Calculated properties

| Formula | Space group | Functional | Remark | Cell volume [Å³] | Number of atoms in the cell |
|---|---|---|---|---|---|
| Co2Pd | Immm | SevenNet-0 (machine-learned potential) | doubtful: it relaxed to a cell whose proportions differ from the given one's by over 8% | 77.04 | 6 |